Computed values

Within r²SCAN+U, Pt2Fe2O7 (Fd-3m, cubic) is found to have a vibrational entropy (50 K) of 10 J/(mol K), a vibrational entropy (100 K) of 45 J/(mol K), a vibrational entropy (200 K) of 125 J/(mol K), a vibrational entropy (298 K) of 197 J/(mol K), a vibrational entropy (600 K) of 358 J/(mol K) and a vibrational entropy (1000 K) of 491 J/(mol K).

Within r²SCAN+rVV10, C4H6ClLiN2 (Pca21, orthorhombic) is found to have a vibrational entropy (50 K) of 38 J/(mol K), a vibrational entropy (100 K) of 97 J/(mol K), a vibrational entropy (200 K) of 183 J/(mol K), a vibrational entropy (298 K) of 248 J/(mol K), a vibrational entropy (600 K) of 391 J/(mol K) and a vibrational entropy (1000 K) of 521 J/(mol K).

SbTeSe (C2/m) was studied in r²SCAN+rVV10, where its vibrational entropy (50 K) equals 28.2 J/(mol K), its vibrational entropy (100 K) equals 63.6 J/(mol K), its vibrational entropy (200 K) equals 109.8 J/(mol K), its vibrational entropy (298 K) equals 138.3 J/(mol K), its vibrational entropy (600 K) equals 189.9 J/(mol K) and its vibrational entropy (1000 K) equals 228.0 J/(mol K).

Pd7Se2 (P21/c, monoclinic) was studied in DFT-r2SCAN, where its vibrational entropy (50 K) equals 55.8 J/(mol K), its vibrational entropy (100 K) equals 150.3 J/(mol K), its vibrational entropy (200 K) equals 283.5 J/(mol K), its vibrational entropy (298 K) equals 369.0 J/(mol K), its vibrational entropy (600 K) equals 522.9 J/(mol K) and its vibrational entropy (1000 K) equals 637.2 J/(mol K).

Within DFT-r2SCAN, CrSbS (P213, cubic) is found to have a vibrational entropy (50 K) of 6.9 J/(mol K), a vibrational entropy (100 K) of 25.8 J/(mol K), a vibrational entropy (200 K) of 62.4 J/(mol K), a vibrational entropy (298 K) of 88.5 J/(mol K), a vibrational entropy (600 K) of 138.6 J/(mol K) and a vibrational entropy (1000 K) of 176.1 J/(mol K).

UBa2Cs2S6 (C2/m, monoclinic) was studied in r²SCAN+rVV10, where its vibrational entropy (50 K) equals 79 J/(mol K), its vibrational entropy (100 K) equals 183 J/(mol K), its vibrational entropy (200 K) equals 334 J/(mol K), its vibrational entropy (298 K) equals 436 J/(mol K), its vibrational entropy (600 K) equals 622 J/(mol K) and its vibrational entropy (1000 K) equals 761 J/(mol K).

Within DFT-r2SCAN, HgP2 (Pna21, orthorhombic) is found to have a vibrational entropy (50 K) of 19.5 J/(mol K), a vibrational entropy (100 K) of 40.8 J/(mol K), a vibrational entropy (200 K) of 74.4 J/(mol K), a vibrational entropy (298 K) of 99.3 J/(mol K), a vibrational entropy (600 K) of 148.2 J/(mol K) and a vibrational entropy (1000 K) of 185.7 J/(mol K).

NiPt2O6 (P-31m) was studied in r²SCAN+U, where its vibrational entropy (50 K) equals 9.0 J/(mol K), its vibrational entropy (100 K) equals 36.9 J/(mol K), its vibrational entropy (200 K) equals 99.9 J/(mol K), its vibrational entropy (298 K) equals 158.4 J/(mol K), its vibrational entropy (600 K) equals 289.8 J/(mol K) and its vibrational entropy (1000 K) equals 398.7 J/(mol K).

Within DFT-r2SCAN, rhodium(III) fluoride (RhF3) (R-3c, rhombohedral) is found to have a vibrational entropy (50 K) of 4.4 J/(mol K), a vibrational entropy (100 K) of 18.0 J/(mol K), a vibrational entropy (200 K) of 50.8 J/(mol K), a vibrational entropy (298 K) of 79.2 J/(mol K), a vibrational entropy (600 K) of 140.0 J/(mol K) and a vibrational entropy (1000 K) of 189.2 J/(mol K).

Within DFT-r2SCAN, Fe3Mg4Ca4H22 (P-43m, cubic) is found to have a vibrational entropy (50 K) of 20 J/(mol K), a vibrational entropy (100 K) of 89 J/(mol K), a vibrational entropy (200 K) of 241 J/(mol K), a vibrational entropy (298 K) of 373 J/(mol K), a vibrational entropy (600 K) of 713 J/(mol K) and a vibrational entropy (1000 K) of 1046 J/(mol K).

Co8Al (I4/mmm) was studied in DFT-r2SCAN, where its vibrational entropy (50 K) equals 9.0 J/(mol K), its vibrational entropy (100 K) equals 54.0 J/(mol K), its vibrational entropy (200 K) equals 157.5 J/(mol K), its vibrational entropy (298 K) equals 234.0 J/(mol K), its vibrational entropy (600 K) equals 383.4 J/(mol K) and its vibrational entropy (1000 K) equals 495.9 J/(mol K).

PtSi3P2 (P1, triclinic) was studied in DFT-r2SCAN, where its vibrational entropy (50 K) equals 6.0 J/(mol K), its vibrational entropy (100 K) equals 27.0 J/(mol K), its vibrational entropy (200 K) equals 78.6 J/(mol K), its vibrational entropy (298 K) equals 123.0 J/(mol K), its vibrational entropy (600 K) equals 216.0 J/(mol K) and its vibrational entropy (1000 K) equals 290.4 J/(mol K).

CuMnO3 (P-1) was studied in r²SCAN+U, where its vibrational entropy (50 K) equals 3.0 J/(mol K), its vibrational entropy (100 K) equals 15.5 J/(mol K), its vibrational entropy (200 K) equals 49.0 J/(mol K), its vibrational entropy (298 K) equals 81.5 J/(mol K), its vibrational entropy (600 K) equals 155.0 J/(mol K) and its vibrational entropy (1000 K) equals 215.0 J/(mol K).

Within DFT-r2SCAN, CoMoB (Pnma, orthorhombic) is found to have a vibrational entropy (50 K) of 1.2 J/(mol K), a vibrational entropy (100 K) of 10.2 J/(mol K), a vibrational entropy (200 K) of 34.5 J/(mol K), a vibrational entropy (298 K) of 56.1 J/(mol K), a vibrational entropy (600 K) of 102.0 J/(mol K) and a vibrational entropy (1000 K) of 138.9 J/(mol K).

rock-salt yttrium monoantimonide (YSb) (Fm-3m, cubic) was studied in r²SCAN+rVV10, where its vibrational entropy (50 K) equals 9.4 J/(mol K), its vibrational entropy (100 K) equals 29.6 J/(mol K), its vibrational entropy (200 K) equals 59.4 J/(mol K), its vibrational entropy (298 K) equals 78.2 J/(mol K), its vibrational entropy (600 K) equals 112.6 J/(mol K) and its vibrational entropy (1000 K) equals 137.8 J/(mol K).

Within r²SCAN+U, LiCaNiF6 (P-31c) is found to have a vibrational entropy (50 K) of 12.6 J/(mol K), a vibrational entropy (100 K) of 49.5 J/(mol K), a vibrational entropy (200 K) of 133.2 J/(mol K), a vibrational entropy (298 K) of 202.5 J/(mol K), a vibrational entropy (600 K) of 344.7 J/(mol K) and a vibrational entropy (1000 K) of 455.4 J/(mol K).

Within DFT-r2SCAN, Cu2Al2SeS3 (C2) is found to have a vibrational entropy (50 K) of 23.2 J/(mol K), a vibrational entropy (100 K) of 72.0 J/(mol K), a vibrational entropy (200 K) of 159.2 J/(mol K), a vibrational entropy (298 K) of 225.6 J/(mol K), a vibrational entropy (600 K) of 355.2 J/(mol K) and a vibrational entropy (1000 K) of 455.2 J/(mol K).

Within r²SCAN+rVV10, GaGeAsS (P3m1) is found to have a vibrational entropy (50 K) of 16.0 J/(mol K), a vibrational entropy (100 K) of 43.2 J/(mol K), a vibrational entropy (200 K) of 91.6 J/(mol K), a vibrational entropy (298 K) of 126.4 J/(mol K), a vibrational entropy (600 K) of 192.8 J/(mol K) and a vibrational entropy (1000 K) of 243.2 J/(mol K).

germanium ditelluride (GeTe2) (I-42d, tetragonal) was studied in r²SCAN+rVV10, where its vibrational entropy (50 K) equals 31.2 J/(mol K), its vibrational entropy (100 K) equals 63.9 J/(mol K), its vibrational entropy (200 K) equals 108.0 J/(mol K), its vibrational entropy (298 K) equals 135.9 J/(mol K), its vibrational entropy (600 K) equals 187.2 J/(mol K) and its vibrational entropy (1000 K) equals 225.3 J/(mol K).

Al11O15N (P1) was studied in DFT-r2SCAN, where its vibrational entropy (50 K) equals 3 J/(mol K), its vibrational entropy (100 K) equals 30 J/(mol K), its vibrational entropy (200 K) equals 148 J/(mol K), its vibrational entropy (298 K) equals 292 J/(mol K), its vibrational entropy (600 K) equals 653 J/(mol K) and its vibrational entropy (1000 K) equals 969 J/(mol K).

Hf2CrBa3O9 (C2/m, monoclinic) was studied in r²SCAN+U, where its vibrational entropy (50 K) equals 26 J/(mol K), its vibrational entropy (100 K) equals 94 J/(mol K), its vibrational entropy (200 K) equals 236 J/(mol K), its vibrational entropy (298 K) equals 350 J/(mol K), its vibrational entropy (600 K) equals 584 J/(mol K) and its vibrational entropy (1000 K) equals 768 J/(mol K).

BaMo2O16P4 (P21/c, monoclinic) was studied in r²SCAN+U, where its vibrational entropy (50 K) equals 39 J/(mol K), its vibrational entropy (100 K) equals 120 J/(mol K), its vibrational entropy (200 K) equals 276 J/(mol K), its vibrational entropy (298 K) equals 409 J/(mol K), its vibrational entropy (600 K) equals 715 J/(mol K) and its vibrational entropy (1000 K) equals 980 J/(mol K).

(C4H8N10)Cl2·2H2O (P-1, triclinic) was studied in r²SCAN+rVV10, where its vibrational entropy (50 K) equals 42 J/(mol K), its vibrational entropy (100 K) equals 117 J/(mol K), its vibrational entropy (200 K) equals 249 J/(mol K), its vibrational entropy (298 K) equals 363 J/(mol K), its vibrational entropy (600 K) equals 648 J/(mol K) and its vibrational entropy (1000 K) equals 924 J/(mol K).

alpha-Ga4GeO8 (C2/m) was studied in DFT-r2SCAN, where its vibrational entropy (50 K) equals 8 J/(mol K), its vibrational entropy (100 K) equals 43 J/(mol K), its vibrational entropy (200 K) equals 131 J/(mol K), its vibrational entropy (298 K) equals 214 J/(mol K), its vibrational entropy (600 K) equals 402 J/(mol K) and its vibrational entropy (1000 K) equals 558 J/(mol K).

Hf2NiS4 (Cm, monoclinic) was studied in DFT-r2SCAN, where its vibrational entropy (50 K) equals 18.2 J/(mol K), its vibrational entropy (100 K) equals 60.2 J/(mol K), its vibrational entropy (200 K) equals 140.0 J/(mol K), its vibrational entropy (298 K) equals 199.5 J/(mol K), its vibrational entropy (600 K) equals 315.0 J/(mol K) and its vibrational entropy (1000 K) equals 402.5 J/(mol K).

Ga3Ni20B6 (Fm-3m, cubic) was studied in DFT-r2SCAN, where its vibrational entropy (50 K) equals 35 J/(mol K), its vibrational entropy (100 K) equals 165 J/(mol K), its vibrational entropy (200 K) equals 455 J/(mol K), its vibrational entropy (298 K) equals 684 J/(mol K), its vibrational entropy (600 K) equals 1146 J/(mol K) and its vibrational entropy (1000 K) equals 1505 J/(mol K).

Within DFT-r2SCAN, CuNd2KS4 (Cmcm, orthorhombic) is found to have a vibrational entropy (50 K) of 32.0 J/(mol K), a vibrational entropy (100 K) of 96.8 J/(mol K), a vibrational entropy (200 K) of 203.2 J/(mol K), a vibrational entropy (298 K) of 276.0 J/(mol K), a vibrational entropy (600 K) of 410.4 J/(mol K) and a vibrational entropy (1000 K) of 511.2 J/(mol K).

Within DFT-r2SCAN, Sr2Np2O7 (P21/m) is found to have a vibrational entropy (50 K) of 23 J/(mol K), a vibrational entropy (100 K) of 78 J/(mol K), a vibrational entropy (200 K) of 185 J/(mol K), a vibrational entropy (298 K) of 270 J/(mol K), a vibrational entropy (600 K) of 442 J/(mol K) and a vibrational entropy (1000 K) of 578 J/(mol K).

AlC4N2H4Br3 (C2/c, monoclinic) was studied in r²SCAN+rVV10, where its vibrational entropy (50 K) equals 43 J/(mol K), its vibrational entropy (100 K) equals 98 J/(mol K), its vibrational entropy (200 K) equals 182 J/(mol K), its vibrational entropy (298 K) equals 245 J/(mol K), its vibrational entropy (600 K) equals 393 J/(mol K) and its vibrational entropy (1000 K) equals 531 J/(mol K).

In6Sr2BaO12 (P-6, hexagonal) was studied in DFT-r2SCAN, where its vibrational entropy (50 K) equals 36 J/(mol K), its vibrational entropy (100 K) equals 130 J/(mol K), its vibrational entropy (200 K) equals 326 J/(mol K), its vibrational entropy (298 K) equals 485 J/(mol K), its vibrational entropy (600 K) equals 815 J/(mol K) and its vibrational entropy (1000 K) equals 1073 J/(mol K).

Within r²SCAN+rVV10, AgTe3 (Im-3m, cubic) is found to have a vibrational entropy (50 K) of 42.0 J/(mol K), a vibrational entropy (100 K) of 94.8 J/(mol K), a vibrational entropy (200 K) of 159.2 J/(mol K), a vibrational entropy (298 K) of 198.0 J/(mol K), a vibrational entropy (600 K) of 267.2 J/(mol K) and a vibrational entropy (1000 K) of 318.0 J/(mol K).

Al4SiC4 (P63mc, hexagonal) was studied in DFT-r2SCAN, where its vibrational entropy (50 K) equals 0.9 J/(mol K), its vibrational entropy (100 K) equals 12.6 J/(mol K), its vibrational entropy (200 K) equals 55.8 J/(mol K), its vibrational entropy (298 K) equals 103.5 J/(mol K), its vibrational entropy (600 K) equals 224.1 J/(mol K) and its vibrational entropy (1000 K) equals 329.4 J/(mol K).